When Li4TiTcO6 [C2] is calculated with DFT (r2SCAN), the titanium electric field gradient (Vzz) is -0.30 ×10²¹ V/m², the asymmetry parameter of the electric field gradient at Ti is 0.03, the abs(CQ) for Ti is 1.76 MHz, the highest nuclear quadrupole resonance frequency of titanium is 0.378 MHz, the technetium electric field gradient (Vzz) is 0.99 ×10²¹ V/m² and the asymmetry parameter of the electric field gradient at Tc is 0.13.
When RbCaBiCl6 [P-31c] is calculated with r2SCAN+rVV10, the rubidium electric field gradient (Vzz) is -0.007 ×10²¹ V/m², the asymmetry parameter of the electric field gradient at Rb is 0.00, the abs(CQ) for Rb is 0.023 MHz, the highest nuclear quadrupole resonance frequency of rubidium is 0.011 MHz, the calcium electric field gradient (Vzz) is 0.27 ×10²¹ V/m² and the asymmetry parameter of the electric field gradient at Ca is 0.00.
We ran r2SCAN+U on AgCuFeF6 [C2/c] and found that its silver electric field gradient (Vzz) is 2.59 ×10²¹ V/m², its asymmetry parameter of the electric field gradient at Ag is 0.49, its copper electric field gradient (Vzz) is 28.6 ×10²¹ V/m², its asymmetry parameter of the electric field gradient at Cu is 0.02, its abs(CQ) for Cu is 152 MHz and its highest nuclear quadrupole resonance frequency of copper is 76.0 MHz.
We ran DFT (r2SCAN) on YSc3O6 [P21/m] and found that its yttrium electric field gradient (Vzz) is 2.25 ×10²¹ V/m² and its asymmetry parameter of the electric field gradient at Y is 0.92.
When Cs2RbVBr6 [Fm-3m] is calculated with r2SCAN+U+rVV10, the cesium electric field gradient (Vzz) is 0.31 ×10²¹ V/m², the asymmetry parameter of the electric field gradient at Cs is 0.00, the abs(CQ) for Cs is 0.026 MHz, the highest nuclear quadrupole resonance frequency of cesium is 0.006 MHz, the rubidium electric field gradient (Vzz) is 0.00 ×10²¹ V/m² and the vanadium electric field gradient (Vzz) is 7.31 ×10²¹ V/m².
We ran DFT (r2SCAN) on CsAcF4 [P4/mmm] and found that its cesium electric field gradient (Vzz) is -16.3 ×10²¹ V/m², its asymmetry parameter of the electric field gradient at Cs is 0.00, its abs(CQ) for Cs is 1.35 MHz, its highest nuclear quadrupole resonance frequency of cesium is 0.289 MHz, its actinium electric field gradient (Vzz) is 17.3 ×10²¹ V/m² and its asymmetry parameter of the electric field gradient at Ac is 0.00.
We ran r2SCAN+rVV10 on Hg3TeS2F6 [P-3m1] and found that its fluorine electric field gradient (Vzz) is 9.12 ×10²¹ V/m² and its asymmetry parameter of the electric field gradient at F is 0.26.
When barium titanium selenide [C2221] is calculated with r2SCAN+rVV10, the barium electric field gradient (Vzz) is 4.25 ×10²¹ V/m², the asymmetry parameter of the electric field gradient at Ba is 0.13, the abs(CQ) for Ba is 24.3 MHz, the highest nuclear quadrupole resonance frequency of barium is 12.2 MHz, the titanium electric field gradient (Vzz) is -2.71 ×10²¹ V/m² and the asymmetry parameter of the electric field gradient at Ti is 0.38.